First-principles data

We ran VASP (PBEsol) on GaSb, doped with 10^19.35 cm⁻³ Si, grown at 625 °C with anion share 0.5 and 10^−2 bar of hydrogen, annealed at 450 °C (remark: in holes, at the solubility limit) and found that its log10 of the doping limit per cm³ is 20.17.